Simulation summary

Within r²SCANh, kesterite-type Cu₂ZnSnSe₄ is found to have a theoretical gap between the highest occupied and lowest unoccupied levels of 0.640 eV. Within DD-r²SCANH, a neutral N vacancy (site 2 of 3) in Ca2LaTaN4 [Pmn21] (32-atom cell) is found to have a theoretical gap between the highest occupied and lowest unoccupied levels of 1.202 eV, a net spin magnetization integrated over the cell of 1 μ_B and a maximum site-projected spin moment of 0.092 μ_B. Within r²SCAN+D3(BJ), neutral Ga on the As site (site 1 of 6) in Ga₆AlAs₆Sb [R3m] (42-atom supercell) is found to have a theoretical gap between the highest occupied and lowest unoccupied levels of 0.000 eV. Ti substituting for Cd in Cu2CdGeTe4 [I-42m] (1 in 5) was studied in PBEsol, where its theoretical gap between the highest occupied and lowest unoccupied levels equals 0.000 eV. A neutral missing Cr atom in CrAs₂ [Pnn2] (36-atom supercell) was studied in PBEsol (remark: doubtful: the moment doesn't fit the electron count, so bands are partly filled on this k-mesh), where its theoretical gap between the highest occupied and lowest unoccupied levels equals 0.000 eV. Within CAM-B3LYP, a Nb atom occupying a Ge lattice site in Ga₂GeO₅ [Pnnm] (1 out of 4) is found to have a theoretical gap between the highest occupied and lowest unoccupied levels of 3.836 eV and a net spin magnetization integrated over the cell of 1 μ_B. In₆PAs₅ [R3] was studied in LDA, where its theoretical gap between the highest occupied and lowest unoccupied levels equals 0.000 eV. A neutral Zr vacancy (site 2 of 2) in ZrO2 [C2/m] (36-atom cell) was studied in HSE06, where its theoretical gap between the highest occupied and lowest unoccupied levels equals 2.197 eV. Within HSE06, an As atom occupying a Se lattice site in Hg₃Se₂Cl₂ [I2₁3] (1 out of 8) is found to have a theoretical gap between the highest occupied and lowest unoccupied levels of 1.161 eV, a net spin magnetization integrated over the cell of 1 μ_B and a maximum site-projected spin moment of 0.270 μ_B. Within PBEsol, Cd substituting for Cu in Pt2CuS4 [P2/m] (1 in 4) is found to have a theoretical gap between the highest occupied and lowest unoccupied levels of 0.000 eV. An In atom occupying a Hg lattice site (site 3 of 3) in Hg₃SSe₂ [Cc] (1 out of 18) was studied in PBEsol, where its theoretical gap between the highest occupied and lowest unoccupied levels equals 0.000 eV. Within optPBE-vdW, NiVO₄ [Imma] (remark: doubtful: the moment doesn't fit the electron count, so bands are partly filled on this k-mesh) is found to have a theoretical gap between the highest occupied and lowest unoccupied levels of 0.000 eV. Within HSE06, K₅CoPoO₂ [P4/mmm] is found to have a theoretical gap between the highest occupied and lowest unoccupied levels of 1.972 eV and a maximum site-projected spin moment of 1.912 μ_B. Within r²SCAN0, a neutral H interstitial in ScPbIO6 [P312] (27-atom cell) is found to have a theoretical gap between the highest occupied and lowest unoccupied levels of 2.513 eV, a net spin magnetization integrated over the cell of 1 μ_B and a maximum site-projected spin moment of 0.198 μ_B. In substituting for Fe in epsilon-FeSi [P213] (1 in 16) was studied in rVV10 (remark: doubtful: the moment doesn't fit the electron count, so bands are partly filled on this k-mesh), where its theoretical gap between the highest occupied and lowest unoccupied levels equals 0.000 eV. The neutral Li interstitial in BSeS [P1̄] (36-atom supercell) was studied in rVV10, where its theoretical gap between the highest occupied and lowest unoccupied levels equals 0.385 eV. Within HSE06, an Au atom occupying a W lattice site in WO₃ [P4̄2₁m] (12.5% Au-doped) is found to have a theoretical gap between the highest occupied and lowest unoccupied levels of 0.000 eV. A neutral P vacancy (site 3 of 3) in Ga7P3As3Sb [Cm] (42-atom cell) was studied in r²SCAN+D3(BJ)-ATM, where its theoretical gap between the highest occupied and lowest unoccupied levels equals 0.000 eV. Within HSE06+D3(BJ), a Sb atom occupying a Te lattice site (4-fold site) in TaTe₂Br₂ [C2/m] (1 out of 16) (remark: doubtful: the step to a band edge, which was taken from another method's bands, may not hold here) is found to have a theoretical gap between the highest occupied and lowest unoccupied levels of 0.000 eV. Cu substituting for Si (site 1 of 2) in SiO2 [Ibam] (1 in 12) was studied in DD-r²SCANH, where its theoretical gap between the highest occupied and lowest unoccupied levels equals 3.985 eV, its net spin magnetization integrated over the cell equals 3 μ_B and its maximum site-projected spin moment equals 1.166 μ_B. Neutral Si on the Ge site (site 12 of 13) in ordered Sn₀.₁₂₅Ge₀.₈₁₂₅Si₀.₀₆₂₅ [P3m1] (48-atom supercell) was studied in B1WC (remark: doubtful), where its theoretical gap between the highest occupied and lowest unoccupied levels equals 0.110 eV. A Re atom occupying a Mn lattice site in K₂MnH₆ [Fm3̄m] (1 out of 4) was studied in DD-RSH-CAM, where its theoretical gap between the highest occupied and lowest unoccupied levels equals 3.097 eV, its net spin magnetization integrated over the cell equals 10 μ_B and its maximum site-projected spin moment equals 3.068 μ_B. A neutral S vacancy (site 1 of 2) in Pb3SnS2Se2 [Pmm2] (32-atom cell) was studied in PBEsol, where its theoretical gap between the highest occupied and lowest unoccupied levels equals 0.000 eV. Zr substituting for Lu in LuCuPbSe3 [Cmcm] (1 in 6) was studied in PBEsol, where its theoretical gap between the highest occupied and lowest unoccupied levels equals 0.000 eV.